Calculated properties

According to r2SCAN+rVV10, Zr5Se8 (Cm) has a layer strain when freed of 0.0 %, a layer spacing in the crystal of 12.71 Å and a shortest contact between layers of 3.70 Å.